We ran r2SCAN on cubic IrRh₆Sc (Fm-3m) and found that its elastic stiffness constant C11 is 396 GPa, its elastic stiffness constant C12 is 189 GPa and its elastic stiffness constant C44 is 180 GPa. We ran r2SCAN on monoclinic CdLi₄S₇Sn₂ (Cc) and found that its mean net atomic charge of Li from Bader analysis is 0.89 e, its mean net atomic charge of Cd from Bader analysis is 0.95 e, its mean net atomic charge of Sn from Bader analysis is 1.62 e and its mean net atomic charge of S from Bader analysis is -1.11 e. We ran r2SCAN on tetragonal AlFeGa₄ (I4/mcm) and found that its average atomic basin volume of iron from Bader analysis is 16.4 Å3, its average atomic basin volume of gallium from Bader analysis is 17.4 Å3 and its average atomic basin volume of aluminum from Bader analysis is 8.8 Å3. We ran HSE06 on the (100) monoclinic Ge₂O₆Ti surface (C2/c) (outermost layer 2 O, subsurface Ge, from the bulk band edges) and found that its surface IP is 9.22 eV. We ran PBEsol on trigonal ordered Sn₀.₂₅Ge₀.₁₂₅Si₀.₆₂₅ (P3m1) (under biaxial strain of -0.8% in the (0001) plane) and found that its lowest zone-centre optic mode frequency (negative when imaginary) is 44.31 cm-1. We ran LDA on AlB2-type hafnium diboride and found that its density of states N(E) averaged over approximately EF ± 0.2 eV is 0.091 states/eV per atom. When orthorhombic CaGaSi (Pmmm) is calculated with MACE-MPA-0 (machine-learned potential), the cell volume per atom is 21.6 A^3/atom. We ran r2SCAN+rVV10 on monoclinic Cl₂Te₂Th (C2/m) and found that its hyperbolic bandwidth is 0.53 eV and its absorptive part ε2 of the interband dielectric function averaged from 800 to 2500 nm is 6.8. We ran r2SCAN+rVV10 with HSE06 band edges on the K₃Bi (10-10) (P6₃/mmc)/ZnCl₂ (100) (Pna2₁) heterojunction and found that its VBO (K₃Bi relative to ZnCl₂) is 4.62 eV and its CBO (K₃Bi relative to ZnCl₂) is -0.774 eV. We ran HSE06 on Cl on O's site in La2Si2O7 (C2/m) (site 8j at 0.23 0.14 0.23) and found that its charge-state transition level (+/-) referenced to the VBM is 4.68 eV and its charge-state transition level (+/-) under the CBM is 1.54 eV. When Ta4ON (I-4m2) is calculated with PBEsol, the ρλ perpendicular to the c-axis is 11.72 10⁻¹⁶ Ω m², the ρ0λ along c is 11.71 10⁻¹⁶ Ω m², the Poisson's ratio from the Hill-averaged bulk and shear moduli is 0.301, the longitudinal sound speed in the polycrystalline material is 5.296 km/s, the vt (polycrystal) is 2.826 km/s and the elastic-constant Debye temperature TD is 399.9 K. We ran r2SCAN+U on rhombohedral Ba₅Mn₃O₁₅Os₂ (R-3m) and found that its net spin moment is 0.28 μB/atom.